Computed values

formula	space group	theory	result
Na3Tl3FeO8	C2/m	r²SCAN shifted to the HSE06 gap	static refractive index n(0) 2.16; high-frequency relative permittivity 4.66; n(589 nm) 2.29; birefringence in the long-wavelength limit 0.350; 589 nm birefringence 0.431; photon energy at which the direct absorption coefficient reaches 1 μm⁻¹ 2.85 eV
CsTlSnS3	P-1	r²SCAN+rVV10 shifted to the HSE06 gap	static refractive index n(0) 2.27; high-frequency relative permittivity 5.16; n(589 nm) 2.43; birefringence in the long-wavelength limit 0.171; 589 nm birefringence 0.219; ν_d 9.4